{"formula": "tetragonal Li2AuF5", "sg": "#130", "xc": "r2SCAN", "density [g/cm³]": 4.46, "energy above competing phases [meV/atom]": 84, "cohesive energy [eV/atom]": 3.52}
{"formula": "monoclinic OH2BrCl3", "sg": "#8", "xc": "r2SCAN", "density [g/cm³]": 1.99, "energy above competing phases [meV/atom]": 48}
{"formula": "Nb5Rh2Pt", "sg": "Pmm2", "xc": "PBE", "density [g/cm³]": 10.71, "energy above competing phases [meV/atom]": 40, "cohesive energy [eV/atom]": 6.87, "states at Fermi level [per eV per atom]": 1.03}
{"formula": "tetragonal zinc aluminum selenide", "sg": "#82", "xc": "PBEsol", "density [g/cm³]": 4.380, "mean distance to the nearest neighbour [Å]": 2.414, "lattice constant a [Å]": 5.519, "lattice constant c [Å]": 10.83, "mean distance from the Al site to its 4 nearest neighbours [Å]": 2.407, "measured": "density 4.37 g/cm³ (direct experimental density, not x-ray), a = 5.503, c = 10.9 Å (defect chalcopyrite, 298 K)"}
{"formula": "MnBr3", "sg": "R3", "xc": "r2SCAN+rVV10", "density [g/cm³]": 4.51, "cohesive energy [eV/atom]": 2.90}
{"formula": "trigonal TeSe2", "sg": "#164", "xc": "r2SCAN+rVV10", "density [g/cm³]": 5.76, "cohesive energy [eV/atom]": 2.64}
{"formula": "hexagonal SrCuSb", "sg": "#187", "xc": "r2SCAN", "density [g/cm³]": 5.73, "energy above competing phases [meV/atom]": 35, "cohesive energy [eV/atom]": 3.55, "states at Fermi level [per eV per atom]": 0.20}
{"formula": "tetragonal LaRu2Si2", "sg": "#129", "xc": "r2SCAN", "density [g/cm³]": 7.49, "cohesive energy [eV/atom]": 5.95, "states at Fermi level [per eV per atom]": 0.567}
{"formula": "monoclinic ZnBe4S5", "sg": "#8", "xc": "r2SCAN", "density [g/cm³]": 2.83, "energy above competing phases [meV/atom]": 18, "cohesive energy [eV/atom]": 4.30}
{"formula": "orthorhombic manganic fluoride", "sg": "#62", "xc": "r2SCAN+U", "density [g/cm³]": 3.55, "energy above competing phases [meV/atom]": -79, "measured": "MnF3 (triclinic, distorted rhombohedral, P-1): density 3.66 g/cm³ (powder, X-ray diffraction)"}
{"formula": "hexagonal Zr5CuSb3", "sg": "#193", "xc": "r2SCAN", "density [g/cm³]": 7.86, "cohesive energy [eV/atom]": 5.22, "states at Fermi level [per eV per atom]": 0.48}
{"formula": "orthorhombic NaAg2PS4", "sg": "#23", "xc": "r2SCAN+rVV10", "density [g/cm³]": 3.97, "energy above competing phases [meV/atom]": 6, "cohesive energy [eV/atom]": 3.43}
{"formula": "ZrBeB", "sg": "P63/mmc", "xc": "r2SCAN", "density [g/cm³]": 5.24, "cohesive energy [eV/atom]": 5.86, "states at Fermi level [per eV per atom]": 0.36}
{"formula": "rhombohedral InCr3O6", "sg": "#146", "xc": "r2SCAN+U+rVV10", "density [g/cm³]": 5.89}
{"formula": "monoclinic InSiHS", "sg": "#11", "xc": "r2SCAN+rVV10", "density [g/cm³]": 3.40, "energy above competing phases [meV/atom]": 40, "cohesive energy [eV/atom]": 3.53}
{"formula": "Mg4(CN2)N2", "sg": "P2/m", "xc": "r2SCAN", "density [g/cm³]": 2.09, "cohesive energy [eV/atom]": 4.39}
{"formula": "monoclinic Hg4O2BrF", "sg": "#9", "xc": "r2SCAN+rVV10", "density [g/cm³]": 9.75, "energy above competing phases [meV/atom]": 24, "cohesive energy [eV/atom]": 2.05}
{"formula": "tetragonal ZrTi2Sb", "sg": "#131", "xc": "r2SCAN", "density [g/cm³]": 6.61, "cohesive energy [eV/atom]": 4.81, "states at Fermi level [per eV per atom]": 1.11}
{"formula": "LiSnP", "sg": "P3m1", "xc": "r2SCAN", "density [g/cm³]": 3.80, "cohesive energy [eV/atom]": 3.10}
{"formula": "orthorhombic UPt2", "sg": "#63", "xc": "r2SCAN", "density [g/cm³]": 17.68, "energy above competing phases [meV/atom]": 47, "cohesive energy [eV/atom]": 6.52, "states at Fermi level [per eV per atom]": 0.68}
{"formula": "rhombohedral NaICl2", "sg": "#166", "xc": "PBE", "density [g/cm³]": 2.69, "energy above competing phases [meV/atom]": 12, "cohesive energy [eV/atom]": 2.32}
{"formula": "monoclinic Ba2CuV2O8", "sg": "#12", "xc": "r2SCAN+U", "density [g/cm³]": 4.21, "energy above competing phases [meV/atom]": 29}
{"formula": "hexagonal FeNiSi", "sg": "#194", "xc": "r2SCAN", "density [g/cm³]": 7.07, "cohesive energy [eV/atom]": 5.01, "states at Fermi level [per eV per atom]": 0.49}
{"formula": "TlBiS2", "sg": "R-3m", "xc": "r2SCAN", "density [g/cm³]": 7.26, "energy above competing phases [meV/atom]": -19, "cohesive energy [eV/atom]": 3.06}